Computed values

| compound | space group | functional | result |
|---|---|---|---|
| Zr3RhNi2 | P4/mmm | r²SCAN+rVV10 | volume of the conventional unit cell (Z = 1) 99.65 Å³ |
| LaAgNb4O12 | Pmc21 | DFT-r2SCAN | unit cell volume (36 atoms) 488.2 Å³ |
| rhombohedral Ba2BiTaO6 | - | RPBE | unit-cell volume (hexagonal axes) 500.1 Å³; number of formula units Z 3 |
| La4Pt3O8 | I4/mmm | MACE-MPA-0 (machine-learned potential) | conventional cell volume (Z = 2) 457.2 Å³ |
| ordered Sr1.5Ca1.5Pb5 | C2 | DFT-HSE06 | unit cell volume 1036 Å³; number of atoms in the cell 32 |
| In3Al2BAs6 | Cm | SOGGA11 | volume of the conventional unit cell 572.0 Å³; number of atoms in the cell 24 |
| LiSrSb | P-6m2 | DFT (LDA) | unit cell volume (3 atoms) 80.04 Å³ |
| Ni6Cu5Al | Immm | DFT-PBEsol | cell volume 262.2 Å³; number of atoms in the cell 24 |
| CaSiF6 | R-3 | DFT-r2SCAN | unit cell volume (hexagonal axes, 24 atoms) 324.0 Å³ |
| Ti2Cr2C3 | R-3m | PET-OMat-S (machine-learned potential) | unit cell volume (hexagonal axes, Z = 3) 218.9 Å³; volume per atom 10.42 Å³ |
| cubic ZrO2 | Fm-3m | LAK | unit cell volume 135.5 Å³; number of atoms in the cell 12; volume per atom 11.29 Å³ |
| Rb2HoTmS4 | P2/m | r²SCAN+rVV10 | unit cell volume (8 atoms) 210.4 Å³ |
| Mo6C5 | C2/m | DFT-PBE | cell volume V 249.9 Å³; number of formula units Z 2 |
| Nb2NiAl3 | P63/mmc | SevenNet-l3i5 (machine-learned potential) | cell volume 179.1 Å³; number of atoms in the cell 12; volume per atom 14.93 Å³ |
| Sc2AlN3 | I4/mmm | PET-MAD-S 1.6 (machine-learned potential) | unit cell volume (12 atoms) 124.8 Å³; volume per atom 10.40 Å³ |
| ordered HgI0.5Cl0.5 | I4mm | HSE06+D3 | volume of the conventional unit cell 247.4 Å³; number of atoms in the cell 8 |
| KNaSr2Ti2Ta2N8 | P4mm | DFT-r2SCAN | unit cell volume (16 atoms) 244.3 Å³ |
| Li4Ag2InBi | R3m | DFT-PBEsol | conventional cell volume (hexagonal axes) 431.0 Å³; number of atoms in the cell 24 |
| Cd2SSe | Cccm | DFT-r2SCAN | volume of the conventional unit cell 693.9 Å³; number of formula units Z 8 |
| Ag21AlSn2 | Immm | MACE-MPA-0 (machine-learned potential) | unit-cell volume 879.9 Å³; number of formula units Z 2 |
| CaLaPdCu | F-43m | MACE-MPA-0 (machine-learned potential) | volume of the unit cell (Z = 4) 380.9 Å³ |
| KIO2F2 | Pca21 | DFT-r2SCAN | cell volume V (Z = 4) 419.5 Å³ |
| PbGeZr2O6 | P4/mmm | DFT-PBEsol | volume of the conventional unit cell (Z = 1) 139.3 Å³; volume per atom 13.93 Å³ |
| Rb2WS4 | Pnma | DFT-r2SCAN | unit cell volume (Z = 4) 870.2 Å³ |
| TlNO3 | R3m | DFT-PBEsol | unit cell volume (hexagonal axes, 15 atoms) 253.9 Å³; volume per atom 16.93 Å³ |
| Al4Ge2SiBS4 | P3m1 | DFT-r2SCAN | cell volume V (Z = 1) 243.4 Å³ |
| In6P4SbAs | Cm | SevenNet-0 (machine-learned potential) | unit cell volume 682.7 Å³; number of atoms in the cell 24 |
| YZrAs2 | R-3m | PET-OMAD-S (machine-learned potential) | conventional cell volume (hexagonal axes) 257.5 Å³; number of atoms in the cell 12 |
| Ni3CoSe2S2 | Cmm2 | DFT-r2SCAN | cell volume (16 atoms) 280.2 Å³; volume per atom 17.51 Å³ |
| La2CoPtC | P4/mmm | DFT-r2SCAN | volume of the conventional unit cell 101.1 Å³; number of atoms in the cell 5; volume per atom 20.23 Å³ |
| ScAlO3 perovskite | Pnma | DFT-PBEsol | conventional cell volume (20 atoms) 185.1 Å³ |
| α′-Ag3In | - | DFT-PBEsol | unit cell volume (4 atoms) 70.96 Å³ |